First-principles data

Crystal; Space group; Case; Functional; Remark; Result
In2(CN2)3; R-3c, no. 167; Mg_In; r2SCAN with HSE06 band edges; further charges may be stable; "zero-phonon energy for electron capture at a centre of charge 0 2.51 eV; structural relaxation energy after a defect of charge 0 captures an electron 0.67 eV; average vibrational quantum for electron capture by a centre of charge 0 60 meV; Huang–Rhys factor S (lower bound, electron capture, q = 0) 11.3; classical barrier height Eb for radiationless electron capture at defect charge 0 1.25 eV; PL band maximum ħω_max for radiative capture of a CBM electron in charge state 0 1.84 eV"
LiNbO3-type MgSnO3; -; Mg_Sn; r2SCAN with HSE06 band edges; further charges may be stable; "zero-phonon energy for electron capture at a centre of charge -1 2.03 eV; structural relaxation energy after a defect of charge -1 captures an electron 1.22 eV; average vibrational quantum for electron capture by a centre of charge -1 57 meV; Huang–Rhys factor S (lower bound, electron capture, q = -1) 21.3; classical barrier height Eb for radiationless electron capture at defect charge -1 0.13 eV; PL band maximum ħω_max for radiative capture of a CBM electron in charge state -1 0.80 eV"
TiO2(B); -; H_i; r2SCAN with HSE06 band edges; further charges may be stable; "zero-phonon energy for hole capture at a centre of charge 0 4.00 eV; structural relaxation energy after a defect of charge 0 captures a hole 0.58 eV; average phonon energy ⟨ħω⟩ for hole trapping at a defect of charge 0 93 meV; lower bound on the Huang–Rhys factor S for hole capture in charge state 0 6.2; classical barrier height Eb for nonradiative h⁺ capture at q = 0 5.07 eV; PL peak position for radiative hole capture by the 0 charge state 3.42 eV"
Al4GeO8; C2/m, no. 12; Al_Ge; r2SCAN with HSE06 band edges; further charges may be stable; "zero-phonon energy for electron capture at a centre of charge 0 4.01 eV; structural relaxation energy after a defect of charge 0 captures an electron 1.39 eV; average vibrational quantum for electron capture by a centre of charge 0 78 meV; Huang–Rhys factor S (lower bound, electron capture, q = 0) 17.8; classical barrier height Eb for radiationless electron capture at defect charge 0 1.24 eV; PL band maximum ħω_max for radiative capture of a CBM electron in charge state 0 2.62 eV"
insoluble anhydrite (CaSO4); -; Mg_Ca; r2SCAN with HSE06 band edges; -; "zero-phonon energy for electron capture at a centre of charge +1 7.05 eV; structural relaxation energy after a defect of charge +1 captures an electron 1.30 eV; average vibrational quantum for electron capture by a centre of charge +1 86 meV; Huang–Rhys factor S (lower bound, electron capture, q = +1) 15.2; classical barrier height Eb for radiationless electron capture at defect charge +1 6.35 eV; PL band maximum ħω_max for radiative capture of a CBM electron in charge state +1 5.75 eV"
BeCN2; I-42d, no. 122; H_i; r2SCAN with HSE06 band edges; -; "zero-phonon energy for hole capture at a centre of charge 0 3.24 eV; structural relaxation energy after a defect of charge 0 captures a hole 3.53 eV"
Hg2As3Br; C2/c, no. 15; Se_Br; r2SCAN+rVV10 with HSE06 band edges; -; "zero-phonon energy for electron capture at a centre of charge 0 1.19 eV; structural relaxation energy after a defect of charge 0 captures an electron 0.15 eV; average vibrational quantum for electron capture by a centre of charge 0 12 meV; Huang–Rhys factor S (lower bound, electron capture, q = 0) 13.0; classical barrier height Eb for radiationless electron capture at defect charge 0 1.74 eV; PL band maximum ħω_max for radiative capture of a CBM electron in charge state 0 1.03 eV"
Al4SbAs3; P-43m, no. 215; Sb_Al; r2SCAN+rVV10 with HSE06 band edges; -; "zero-phonon energy for electron capture at a centre of charge +2 0.74 eV; structural relaxation energy after a defect of charge +2 captures an electron 0.24 eV; average vibrational quantum for electron capture by a centre of charge +2 25 meV; Huang–Rhys factor S (lower bound, electron capture, q = +2) 9.7; classical barrier height Eb for radiationless electron capture at defect charge +2 0.26 eV; PL band maximum ħω_max for radiative capture of a CBM electron in charge state +2 0.50 eV"
YSc3O6; P21/m, no. 11; N_O, on the 2e position, fractional coordinates 0.92, 0.25, 0.59; r2SCAN with HSE06 band edges; -; zero-phonon energy for electron capture at a centre of charge 0 2.40 eV
ScAlN2; Pmc21, no. 26; N_i; r2SCAN with HSE06 band edges; -; "zero-phonon energy for electron capture at a centre of charge 0 2.44 eV; structural relaxation energy after a defect of charge 0 captures an electron 0.81 eV; average vibrational quantum for electron capture by a centre of charge 0 76 meV; Huang–Rhys factor S (lower bound, electron capture, q = 0) 10.6; classical barrier height Eb for radiationless electron capture at defect charge 0 0.82 eV; PL band maximum ħω_max for radiative capture of a CBM electron in charge state 0 1.63 eV"
Ba4MgSi2N6; Fddd, no. 70; C_N, Wyck. 16f, x/a = 0.12, y/b = 0.51, z/c = 0.12; r2SCAN with HSE06 band edges; -; "zero-phonon energy for electron capture at a centre of charge 0 1.35 eV; structural relaxation energy after a defect of charge 0 captures an electron 0.52 eV; average vibrational quantum for electron capture by a centre of charge 0 60 meV; Huang–Rhys factor S (lower bound, electron capture, q = 0) 8.7; classical barrier height Eb for radiationless electron capture at defect charge 0 0.33 eV; PL band maximum ħω_max for radiative capture of a CBM electron in charge state 0 0.83 eV"
Ba2YAlSe5; P-1, no. 2; Vac_Se, site multiplicity 2, Wyckoff letter i, coordinates 0.01, 0.76, 0.51; r2SCAN+rVV10 with HSE06 band edges; further charges may be stable; "zero-phonon energy for hole capture at a centre of charge +1 1.28 eV; structural relaxation energy after a defect of charge +1 captures a hole 1.23 eV; average phonon energy ⟨ħω⟩ for hole trapping at a defect of charge +1 20 meV; lower bound on the Huang–Rhys factor S for hole capture in charge state +1 61.4; classical barrier height Eb for nonradiative h⁺ capture at q = +1 0.00 eV"
Y3IrO6; R-3, no. 148; Mg_Y; r2SCAN with HSE06 band edges; further charges may be stable; "zero-phonon energy for electron capture at a centre of charge 0 2.89 eV; structural relaxation energy after a defect of charge 0 captures an electron 0.72 eV; average vibrational quantum for electron capture by a centre of charge 0 71 meV; Huang–Rhys factor S (lower bound, electron capture, q = 0) 10.2; classical barrier height Eb for radiationless electron capture at defect charge 0 1.61 eV; PL band maximum ħω_max for radiative capture of a CBM electron in charge state 0 2.16 eV"
Ge4Se3S; P-1, no. 2; Zr_Ge, site multiplicity 2, Wyckoff letter i, coordinates 0.24, 0.62, 0.62; DD-RSH-CAM; further charges may be stable; "zero-phonon energy for electron capture at a centre of charge +2 0.87 eV; structural relaxation energy after a defect of charge +2 captures an electron 0.21 eV; average vibrational quantum for electron capture by a centre of charge +2 21 meV; Huang–Rhys factor S (lower bound, electron capture, q = +2) 9.9; classical barrier height Eb for radiationless electron capture at defect charge +2 0.53 eV; PL band maximum ħω_max for radiative capture of a CBM electron in charge state +2 0.66 eV"
CaZr2TeO8; Cmmm, no. 65; Zr_Ca; r2SCAN with HSE06 band edges; further charges may be stable; "zero-phonon energy for hole capture at a centre of charge 0 2.11 eV; structural relaxation energy after a defect of charge 0 captures a hole 1.00 eV; average phonon energy ⟨ħω⟩ for hole trapping at a defect of charge 0 68 meV; lower bound on the Huang–Rhys factor S for hole capture in charge state 0 14.6; classical barrier height Eb for nonradiative h⁺ capture at q = 0 0.31 eV; PL peak position for radiative hole capture by the 0 charge state 1.11 eV"
Cu2MgSiSe4; Pmn21, no. 31; Vac_Se, 2a site at (0, 0.35, 0.89); HSE; further charges may be stable; "zero-phonon energy for electron capture at a centre of charge +1 1.90 eV; structural relaxation energy after a defect of charge +1 captures an electron 1.03 eV; PL band maximum ħω_max for radiative capture of a CBM electron in charge state +1 0.87 eV; emission linewidth at room temperature for electron capture by the +1 charge state 0.57 eV"
ScAl3N4; Cm, no. 8; Vac_N, 2a site at (0.3, 0, 0.29); r2SCAN with HSE06 band edges; further charges may be stable; "zero-phonon energy for electron capture at a centre of charge +2 3.10 eV; structural relaxation energy after a defect of charge +2 captures an electron 0.73 eV; average vibrational quantum for electron capture by a centre of charge +2 61 meV; Huang–Rhys factor S (lower bound, electron capture, q = +2) 11.9; classical barrier height Eb for radiationless electron capture at defect charge +2 1.90 eV; PL band maximum ħω_max for radiative capture of a CBM electron in charge state +2 2.36 eV"
C32H22F10N2O6; P-1, no. 2; Vac_H, site multiplicity 2, Wyckoff letter i, coordinates 0.26, 0.74, 0.36; r2SCAN+rVV10 with HSE06 band edges; further charges may be stable; "zero-phonon energy for electron capture at a centre of charge +1 3.14 eV; structural relaxation energy after a defect of charge +1 captures an electron 0.22 eV; average vibrational quantum for electron capture by a centre of charge +1 108 meV; PL band maximum ħω_max for radiative capture of a CBM electron in charge state +1 2.92 eV; emission linewidth at room temperature for electron capture by the +1 charge state 0.37 eV"
Zn4P6N12S; I-43m, no. 217; Vac_S; r2SCAN with HSE06 band edges; further charges may be stable; "zero-phonon energy for hole capture at a centre of charge +1 2.91 eV; structural relaxation energy after a defect of charge +1 captures a hole 1.50 eV; average phonon energy ⟨ħω⟩ for hole trapping at a defect of charge +1 31 meV; lower bound on the Huang–Rhys factor S for hole capture in charge state +1 48.3; classical barrier height Eb for nonradiative h⁺ capture at q = +1 0.34 eV; PL peak position for radiative hole capture by the +1 charge state 1.42 eV"
CsSnSe3; P-1, no. 2; As_Se, site multiplicity 2, Wyckoff letter i, coordinates 0.19, 0.62, 0.61; r2SCAN+rVV10 with HSE06 band edges; -; "zero-phonon energy for hole capture at a centre of charge -1 1.37 eV; structural relaxation energy after a defect of charge -1 captures a hole 0.36 eV; average phonon energy ⟨ħω⟩ for hole trapping at a defect of charge -1 20 meV; lower bound on the Huang–Rhys factor S for hole capture in charge state -1 18.0; classical barrier height Eb for nonradiative h⁺ capture at q = -1 0.70 eV; PL peak position for radiative hole capture by the -1 charge state 1.01 eV"
SrZn2As2; P-3m1, no. 164; Zn_As; r2SCAN with HSE06 band edges; -; "zero-phonon energy for hole capture at a centre of charge -1 0.60 eV; structural relaxation energy after a defect of charge -1 captures a hole 0.26 eV; average phonon energy ⟨ħω⟩ for hole trapping at a defect of charge -1 16 meV; lower bound on the Huang–Rhys factor S for hole capture in charge state -1 15.7; classical barrier height Eb for nonradiative h⁺ capture at q = -1 0.11 eV; PL peak position for radiative hole capture by the -1 charge state 0.34 eV"
tetragonal BaTiO3; P4mm; Co on Ba's site; DD-RSH-CAM; "further charges may be stable; By its imaginary polar vibration the perfect crystal would distort at 0 K, and these numbers are for the undistorted form"; "zero-phonon energy for electron capture at a centre of charge +1 3.17 eV; average vibrational quantum for electron capture by a centre of charge +1 72 meV"
Sr2Zr7O16; R-3, no. 148; Vac_O, Wyckoff position 6c at (0, 0, 0.43); r2SCAN with HSE06 band edges; further charges may be stable; "zero-phonon energy for hole capture at a centre of charge 0 4.03 eV; average phonon energy ⟨ħω⟩ for hole trapping at a defect of charge 0 52 meV; PL peak position for radiative hole capture by the 0 charge state 3.05 eV"
Na2HfSi2O7; P-1, no. 2; Si_Hf; r2SCAN with HSE06 band edges; further charges may be stable; "zero-phonon energy for electron capture at a centre of charge +1 5.06 eV; structural relaxation energy after a defect of charge +1 captures an electron 2.01 eV; average vibrational quantum for electron capture by a centre of charge +1 66 meV; Huang–Rhys factor S (lower bound, electron capture, q = +1) 30.6; classical barrier height Eb for radiationless electron capture at defect charge +1 1.15 eV; PL band maximum ħω_max for radiative capture of a CBM electron in charge state +1 3.04 eV"